Computed values

Compound	Symmetry	Case	Method	Workfunction [eV]
BaZrIr	P4/nmm, #129	(100)-oriented surface, t$_{film}$ = 9.3 Å	GGA-PBEsol	2.76
ZrNi$_{5}$Al$_{4}$	P4/mmm, #123	(110)-oriented surface, t$_{film}$ = 6.1 Å	N12	4.11
Ga$_{2}$Hf$_{5}$N$_{3}$	R$\bar{3}$m, #166	(0001)-oriented surface, outermost layer Hf, subsurface N	r²SCAN	4.53
FeTi$_{2}$(PO$_{4}$)$_{3}$	R$\bar{3}$c, #167	(01$\bar{1}$2)-oriented surface, outermost layer a half layer of Fe, subsurface O	r²SCAN	5.16
Cu$_{7}$Ag	Cmmm, #65	(010)-oriented surface, outermost layer a half layer of CuAg, subsurface 2 Cu	r²SCAN	4.35
Ti$_{3}$Ta$_{2}$B$_{6}$	Cmmm, #65	(131)-oriented surface	r²SCAN	4.26
Cu$_{2}$MnGaS$_{4}$	I$\bar{4}$2m, #121	(101)-oriented surface, outermost layer a half layer of S, subsurface Mn	r²SCAN	5.50
MgScNi	P-62m	(10-10) surface, 12.1 Å film	r²SCAN	3.40